First-principles data

When the Pd-Zn compound PdZn5 [P-62m] is calculated with DFT-LDA, the computed band gap is 0.00 eV.